Calculated properties

compound	space group	case	method	result
aluminum titanate	Pnnm	+1% equibiaxial strain in (010)	HSE	longest distance from Ti to its first shell of neighbours 1.820 Å; strain normal to the (010) plane -0.793 %
TiNb₆In	Amm2	at p = 6 GPa	r²SCAN	longest distance from Ti to its first shell of neighbours 3.407 Å; change in volume -3.546 %